Computed values

Calculations on Ho on Cu's site in BaCu2SnS4 [P3121] with r²SCAN with HSE06 band edges (remark: further charges may be stable) yield a zero-phonon line (ZPL) for electron capture at q = +1 of 1.05 eV, a relaxation energy E_rel (electron capture, initial charge +1) of 1.16 eV, a ⟨ħω⟩ (e⁻ capture, initial q = +1) of 11 meV, a lower bound on the electron–phonon coupling strength (Huang–Rhys S) for electron capture at defect charge +1 of 101.1 and a classical electron capture barrier for charge state +1 of 0.00 eV. With r²SCAN+rVV10, we obtain for Ba₆PdPt₂ [P-31m, No. 162] a number of 5p electrons per barium atom in filled states of 6.0, a Ba 5p-band center vs. EF (occupied states) of -14.18 eV, a number of 4d electrons per palladium atom in filled states of 9.7, a Pd 4d-band center vs. EF (occupied states) of -2.89 eV, a number of 5d electrons per platinum atom in filled states of 9.5 and a Pt 5d-band center vs. EF (occupied states) of -3.02 eV. With r2SCAN, we obtain for CaIrPdSn₂ [P4/nmm, No. 129] a bare Drude plasma energy of 4.35 eV, a minimum principal-axis bare plasma energy ħω_p,min of 3.21 eV, a lowest plasmon energy of 12.31 eV, a plasmonic figure of merit −ε′/ε″ at 633 nm of 0.97, a solar-weighted absorptance of an optically thick sample of 35 % and a T_lum (film thickness 10 nm) of 43 %. With PBEsol, we obtain for Mg₄ZnSe₅ [R3m, No. 160] (+3% uniaxial strain along [1-100]) a lowest optical phonon frequency at Γ (imaginary shown as negative) of 30.21 cm^-1. Calculations on the (001) Hf₃NiGe₃ surface [C2/m, No. 12] (no spin) with r2SCAN yield a work function Φ of 3.99 eV. Calculations on Hg₂Zn₃S₄Se [Imm2, No. 44] with PET-OMat-S (machine-learned potential) yield a lowest optical phonon frequency at Γ (imaginary shown as negative) of 25.94 cm^-1, an average κL at 300 K of 2.042 W/(m·K) and a directionally averaged lattice thermal conductivity at 300 K without isotope scattering of 2.075 W/(m·K). Calculations on zeta-Fe2N-type V₂C (at 300 K) with r2SCAN yield a cubic-to-harmonic force ratio in percent at classical thermal displacements of 12, a four-phonon scattering as a percentage of all scattering of heat-carrying phonons of 7 and a percentage of lattice thermal conductivity from wave-like tunnelling of 0.00. Calculations on Sr₂InN [Cmcm, No. 63] with r²SCAN+rVV10 yield a size of the N NMR quadrupolar coupling CQ of 0.616 MHz and a maximum nitrogen nuclear quadrupole resonance (NQR) frequency of 0.575 MHz. Calculations on YTeAt [Pmmn] with r²SCAN+rVV10 shifted to the HSE06 gap yield a refractive index along the a axis at 589 nm of 2.86, a refractive index n along [010] at λ = 589 nm of 3.00 and a refractive index nc at 589 nm of 2.67. Calculations on Y₄InSnN [Cmcm, No. 63] with r2SCAN yield a minimum yttrium–nitrogen bond distance d_min of 2.35 Å, a minimum yttrium–indium bond distance d_min of 3.18 Å and a minimum yttrium–tin bond distance d_min of 3.19 Å. Calculations on CaCdGe [P-62m, No. 189] with r2SCAN yield a Fermi-level density of states of 0.043 per eV per atom. Calculations on MnZn₅ [Amm2, No. 38] with r2SCAN yield a plasma energy ħω_p of 3.63 eV, an RMS Fermi velocity of 4.24 ×10⁵ m/s, a ρλ of 17.4 ×10⁻¹⁶ Ω m², a plasma frequency along the direction where it is lowest of 3.19 eV, a maximum Drude plasma frequency of 4.33 eV and a ρλ along the most favorable axis of 12.9 ×10⁻¹⁶ Ω m². Calculations on double perovskite La₂MgZrO₆ (at 600 K) with r2SCAN yield a frequency ω at which the normalized cumulative κL of 100 nm grains reaches 50% of 57 cm^-1 and a frequency ω at which the normalized cumulative κL of 100 nm grains reaches 90% of 270 cm^-1. Calculations on InP₃O₉ [Cc, No. 9] with r2SCAN yield a strongest IR peak position of 1087 cm^-1, an IIR of the strongest band of 1594 km/mol, a total IR intensity of 10287 km/mol and a wavenumber of the highest-lying longitudinal polar phonon of 1330 cm^-1. Calculations on amorphous Zn46Si30Ga24 oxide with r²SCAN+rVV10 (remark: a learned potential made the glass) yield a ρ of 4.25 g/cm3. With r²SCAN+U, we obtain for Mn₃TiSb₂(PO₄)₆ [P1, No. 1] a magnetisation μ0M of 0.075 T. Calculations on Y₃Au₃Zn₈ [C2/m, No. 12] with r2SCAN yield a reflectance (λ = 450 nm) of 55 %, a reflectance (λ = 550 nm) of 58 %, a reflectance (λ = 633 nm) of 65 % and a reflectance (λ = 650 nm) of 66 %. With r2SCAN, we obtain for Sc₂MnZnC [P4/mmm, No. 123] a real part of the dielectric function at 633 nm of 2.7 and an Im(ε) at 633 nm of 13. With r2SCAN, we obtain for La₂InSn₅ [Pbam, No. 55] an interband ε2 at 0.5 eV of 111, an interband ε2 at 0.75 eV of 81, an interband ε2 at 1 eV of 63, an interband ε2 at 1.25 eV of 40, an interband ε2 at 1.5 eV of 29 and an interband ε2 at 2 eV of 21. With r²SCAN+rVV10, we obtain for Ba3Au2P4 [C2/m] a L* value of 67, a CIE 1976 a* coordinate of -2, a b* (CIELAB color) of 3 and a chroma C* of 4. With r²SCAN+rVV10, we obtain for Ga₄PAsSb₂ [R3m, No. 160] (at 6 GPa) a DOS within ~0.2 eV of EF of 0.013 states/eV per atom. Calculations on the (001) HfTiRe surface [P4/nmm, No. 129] (slab: large) with r2SCAN yield a r²SCAN adsorption energy of F of -2.665 eV. Calculations on HfTiV₃Mo₂ [C2/m, No. 12] with HSE12s yield a cell volume per atom of 15.5 Å³/atom. With r2SCAN, we obtain for CoNi₂CuN [P4/mmm, No. 123] a plasma energy ħω_p of 3.18 eV, an RMS Fermi velocity of 2.69 ×10⁵ m/s, a ρλ of 14.9 ×10⁻¹⁶ Ω m², a plasma frequency along the direction where it is lowest of 2.98 eV, a maximum Drude plasma frequency of 3.28 eV and a ρλ along the most favorable axis of 14.0 ×10⁻¹⁶ Ω m². With r²SCAN+rVV10, we obtain for Ba₂AuSb₃ [Fmmm, No. 69] a ρ × λ (worst axis) of 107 ×10⁻¹⁶ Ω m². Calculations on Ga₄AlInN₆ [Cmmm, No. 65] with r2SCAN yield a lowest optical phonon frequency at Γ (imaginary shown as negative) of 122.5 cm^-1. Calculations on Na₂SbB₃O₈ [P2₁/c, No. 14] with r2SCAN yield an elastic stiffness constant C44 of 20.3 GPa, an elastic stiffness constant C55 of 39.9 GPa, an elastic stiffness constant C66 of 37.3 GPa, an elastic stiffness constant C15 of 30.1 GPa, an elastic stiffness constant C25 of 3.3 GPa and an elastic stiffness constant C35 of 17.8 GPa. Calculations on anhydrite (CaSO4) [Cmcm] with r2SCAN yield an rms vibrational amplitude of calcium along a single axis at T = 0 K of 0.049 Å, an rms vibrational amplitude of sulfur along a single axis at T = 0 K of 0.042 Å and an rms vibrational amplitude of oxygen along a single axis at T = 0 K of 0.063 Å. With HSE06, we obtain for Ba₂Ca₂Sb₂O [I4/mmm, No. 139] a high-frequency dielectric constant ε∞ of 7.61, a n of 2.76, a birefringence of 0.240, a sub-gap reflectivity R of 0.219 and an αe of 34.5 Å³ per formula unit. Calculations on SrCu₂Zn₄ [I4/mmm, No. 139] with r2SCAN yield a number of 3d electrons per copper atom in filled states of 9.8, a Cu 3d-band center vs. EF (occupied states) of -2.89 eV, a number of 3d electrons per zinc atom in filled states of 10 and a Zn 3d-band center vs. EF (occupied states) of -7.50 eV. Calculations on HfTe [P-6m2] with optB88-vdW yield a cell volume per atom of 24.1 Å³/atom. Calculations on amorphous Ca0.8Al0.2O1.1 on SiGe with dielectric-dependent PBE0 (remark: a learned potential made the glass; this method failed its lab check) yield a theoretical band gap of the dielectric of 5.474 eV.